Q: What does PBEsol+DMFT give for tetragonal Lu1 Ni2 Si2 (I4/mmm, No. 139) ([100] axis strained uniaxially by +2%)?
A: The linear specific heat coefficient γ is 7.605 mJ/(mol K²).

Task: estimate the PBEsol+DMFT result for tetragonal Si2 Ti2 Zr1 (P4/mbm, No. 127).
Answer: linear specific heat coefficient γ 10.875 mJ/(mol K²)

Q: What does PBEsol+DMFT give for tetragonal In1 Nb3 (P4/mmm, No. 123)?
A: The linear specific heat coefficient γ is 6.432 mJ/(mol K²).

Task: estimate the PBEsol+DMFT result for cubic Hf1 Ir1 Rh1 Sc1 (F-43m, No. 216).
Answer: linear specific heat coefficient γ 5.968 mJ/(mol K²)

Q: What does PBEsol+DMFT give for hexagonal C2 In1 S1 Ti4 (P-6m2, No. 187)?
A: The linear specific heat coefficient γ is 5.576 mJ/(mol K²).

Q: What does PBEsol+DMFT give for tetragonal Ge1 V1 Zr1 (I4/mmm, No. 139)?
A: The linear specific heat coefficient γ is 5.112 mJ/(mol K²).

Task: estimate the PBEsol+DMFT result for tetragonal Fe4 Ga1 Sc5 (P4/mmm, No. 123).
Answer: linear specific heat coefficient γ 85.03 mJ/(mol K²)

Q: What does PBEsol+DMFT give for Ni4InSn2Sb (Pmm2)?
A: The linear specific heat coefficient γ is 11.760 mJ/(mol K²).

Q: What does PBEsol+DMFT give for the tetragonal Fe1 Ir4 Ru4 (101) surface (I4/mmm, No. 139) (6.8 Å thick film)?
A: The linear specific heat coefficient γ is 62.406 mJ/(mol K²).

Q: What does PBEsol+DMFT give for tetragonal Ag1 Pd1 V2 (P4/mmm, No. 123)?
A: The linear specific heat coefficient γ is 19.400 mJ/(mol K²).

Task: estimate the PBEsol+DMFT result for the trigonal Ge2 La1 Mg1 Pd2 (10-10) surface (P-3m1, No. 164) (11.2 Å thick film).
Answer: linear specific heat coefficient γ 9.144 mJ/(mol K²)

Q: What does PBEsol+DMFT give for B2 RuAl (Pm-3m)?
A: The linear specific heat coefficient γ is 4.574 mJ/(mol K²).